With rev-vdW-DF2, we obtain for dicalcium cuprate [Immm, No. 71] a conventional cell volume (12 atoms) of 149.3 Å³.
With r2SCAN, we obtain for silicon ditelluride [I-42d, No. 122] a conventional cell volume (Z = 16) of 3311 Å³ and a volume per atom of 68.98 Å³.
Calculations on niobium dioxide [I4_1/a, No. 88] with MACE-MPA-0 (machine-learned potential) yield a conventional cell volume (Z = 16) of 585.9 Å³.
With LDA, we obtain for half-Heusler TaFeSb [F-43m, No. 216] a conventional cell volume of 198.5 Å³ and a number of formula units Z of 4.
Calculations on Zr6CuP2 [P-62m, No. 189] with r2SCAN yield a conventional cell volume (Z = 1) of 170.5 Å³ and a volume per atom of 18.94 Å³.
With WC, we obtain for Cu2NiSn [P4/mmm, No. 123] a conventional cell volume (4 atoms) of 53.34 Å³ and a volume per atom of 13.34 Å³.
With r2SCAN, we obtain for TiRhCuAl [F-43m, No. 216] a conventional cell volume of 221.1 Å³, a number of formula units Z of 4 and a volume per atom of 13.82 Å³.
Calculations on trivanadium heptoxide [P2_1/m, No. 11] with r2SCAN+rVV10 yield a conventional cell volume (20 atoms) of 245.0 Å³.
With HSE06+D3(BJ), we obtain for TiSnPtS6 [R3, No. 146] a conventional cell volume (hexagonal axes, Z = 3) of 527.6 Å³.
With MS-PBEl, we obtain for Ti3Zn [Pm-3n] a conventional cell volume (Z = 2) of 128.5 Å³ and a volume per atom of 16.06 Å³.
Calculations on ZrNbSiGe [Pmm2, No. 25] with MACE-MPA-0 (machine-learned potential) yield a conventional cell volume of 139.4 Å³ and a number of formula units Z of 2.
With SevenNet-0 (machine-learned potential), we obtain for GdTiO3 [P63/mmc] a conventional cell volume of 133.7 Å³, a number of atoms in the cell of 10 and a volume per atom of 13.37 Å³.
With PBEsol, we obtain for B4P3Sb [Amm2, No. 38] a conventional cell volume (Z = 2) of 208.8 Å³ and a volume per atom of 13.05 Å³.
With vdW-DF3-opt1, we obtain for K3ZnF6 [P-1] a conventional cell volume (10 atoms) of 159.1 Å³.
Calculations on K2NiF4-type CaNdAlO4 [I4mm, No. 107] with HSE06 yield a conventional cell volume of 163.7 Å³, a number of atoms in the cell of 14 and a volume per atom of 11.69 Å³.
Calculations on KSmS2 [R-3m, No. 166] with MACE-MPA-0 (machine-learned potential) yield a conventional cell volume (hexagonal axes) of 330.1 Å³ and a number of formula units Z of 3.
With PET-OMAD-S (machine-learned potential), we obtain for Pb2SnMgTeS3 [P-1] a conventional cell volume (16 atoms) of 402.3 Å³.
With PBEsol, we obtain for rock salt zinc sulfide [Fm-3m, No. 225] a conventional cell volume of 126.1 Å³ and a number of formula units Z of 4.
Calculations on Re3S4Te2 [P3m1, No. 156] with rev-vdW-DF2 yield a conventional cell volume of 186.2 Å³ and a number of formula units Z of 1.
Calculations on Li4BrCl3 [Pm-3m] with PET-MAD-S 1.6 (machine-learned potential) yield a conventional cell volume of 141.7 Å³ and a number of formula units Z of 1.
With PW91, we obtain for Ag2InTaO5 [P4mm] a conventional cell volume (9 atoms) of 134.8 Å³.
Calculations on Ni2MnFe [P4/mmm] with MEAM (force field) yield a conventional cell volume of 46.37 Å³ and a number of formula units Z of 1.
Calculations on Ba2Ru2Ge [Immm, No. 71] with PBEsol yield a conventional cell volume (10 atoms) of 239.6 Å³.
With r2SCAN, we obtain for Ni5Be2H2 [P4/mmm, No. 123] a conventional cell volume of 140.2 Å³ and a number of atoms in the cell of 18.
With rVV10, we obtain for C16H28N2O2Zn [C2, No. 5] a conventional cell volume of 1667 Å³ and a number of formula units Z of 4.
Calculations on Cd7Se4Te3 [R3m, No. 160] with MACE-MPA-0 (machine-learned potential) yield a conventional cell volume (hexagonal axes, 42 atoms) of 1088 Å³.
Calculations on Zn2Pt3 [R-3m] with r2SCAN yield a conventional cell volume (hexagonal axes) of 222.0 Å³ and a number of atoms in the cell of 15.
With HSE06+D3, we obtain for SnP2S6 [P312, No. 149] a conventional cell volume of 195.8 Å³, a number of formula units Z of 1 and a volume per atom of 21.76 Å³.
With SevenNet-l3i5 (machine-learned potential), we obtain for SnS2O6 [Pa-3, No. 205] a conventional cell volume of 555.6 Å³, a number of formula units Z of 4 and a volume per atom of 15.43 Å³.
With SevenNet-l3i5 (machine-learned potential), we obtain for infinite-layer SrCuO2 [P4/mmm, No. 123] a conventional cell volume (Z = 1) of 54.23 Å³.
With MACE-MPA-0 (machine-learned potential), we obtain for Ba3GeS3O2 [Cmm2, No. 35] a conventional cell volume of 482.6 Å³ and a number of formula units Z of 2.
With r2SCAN, we obtain for Cd4PbTe5 [R-3m] a conventional cell volume (hexagonal axes) of 879.7 Å³ and a number of formula units Z of 3.